Simulation summary

| formula | method | result |
|---|---|---|
| Pnma SrCaSn(100) on F-43m InSb(111)A | r2SCAN+rVV10 | ideal work of separation (W_sep) 0.98 J m⁻²; shortest distance across the interface 2.96 Å |
| InP(001) with an In overlayer | r2SCAN | interfacial energy 0.388 J m⁻² |